Computed values

When CaPu2Br6 in C2/m, monoclinic is calculated with r2SCAN+rVV10, the sizes of spin moments (with spin-orbit coupling, Pu) is 5.29 μB and the net spin moment (with spin-orbit coupling) is 11.74 μB per formula unit.